HfMnGe [Pnma], double counting: fixed, bands: r2scan, kelvin: 600; r2SCAN+DMFT at 600 K with a fixed double counting, paramagnetic; paramagnetic DMFT band gap: 0.0 eV; largest screened local moment along one axis from paramagnetic DMFT: 2.07 μB; highest DMFT-calculated instantaneous local moment along the quantization axis: 2.73 μB
Fe₇Ga [I4/mmm]; PBEsol+DMFT at 600 K with a fixed double counting, paramagnetic; paramagnetic DMFT band gap: 0.0 eV; highest DMFT-calculated instantaneous local moment along the quantization axis: 2.62 μB; largest screened local moment along one axis from paramagnetic DMFT: 2.33 μB